According to r²SCAN+rVV10, Au1 Ca3 (space group Pnma) has a reflectance contrast between polarisations at 1550 nm of 3 points.